First-principles data

Rh₇Y₃Si₄ (#12)
functional: r²SCAN
bare Drude plasma energy: 2.47 eV
lowest principal unscreened plasma frequency: 1.90 eV
lowest bulk plasmon energy: 17.78 eV
LSPR quality factor −ε′/ε″ (λ = 633 nm): 0.01
fraction of incident sunlight absorbed by an opaque specimen: 42 %
daylight transmission at 10 nm thickness: 21 %

WNbTa₂ (#225)
functional: r²SCAN
bare Drude plasma energy: 8.36 eV
lowest bulk plasmon energy: 23.22 eV
LSPR quality factor −ε′/ε″ (λ = 633 nm): 0.15
fraction of incident sunlight absorbed by an opaque specimen: 34 %
daylight transmission at 10 nm thickness: 29 %
absorptive part ε_2 of the interband dielectric function averaged from 800 to 2500 nm: 11